Simulation summary

compound; symmetry; functional; result
antifluorite Li2S; Fm-3m, #225; a calculation of masses (PBEsol's bands fitted to HSE06's, without spin-orbit coupling); "HSE06 conduction-band complexity factor 3.1; HSE06 electron DOS mass 0.84 m₀; smallest principal electron effective mass (HSE06) 0.39 m₀; HSE06 electron effective mass along the heaviest direction 0.39 m₀; smallest HSE06-calculated vertical energy difference between the electron band and the next band near the CB edge 3.00 eV; assured electron complexity factor (HSE06) 3.1"
hexagonal BN; -; a calculation of masses (PBEsol's bands fitted to HSE06's, without spin-orbit coupling); "HSE06 conduction-band complexity factor 7.6; HSE06 electron DOS mass 2.41 m₀; smallest principal electron effective mass (HSE06) 0.45 m₀; HSE06 electron effective mass along the heaviest direction 2.62 m₀; smallest HSE06-calculated vertical energy difference between the electron band and the next band near the CB edge 1.22 eV; assured electron complexity factor (HSE06) 7.6"
wurtzite ZnO; P63mc; HSE06 hybrid DFT; "HSE06 conduction-band complexity factor 1.0; HSE06 electron DOS mass 0.25 m₀; smallest principal electron effective mass (HSE06) 0.25 m₀; HSE06 electron effective mass along the heaviest direction 0.26 m₀; assured electron complexity factor (HSE06) 1.0; assured DOS mass md* for electrons from HSE06 0.25 m₀"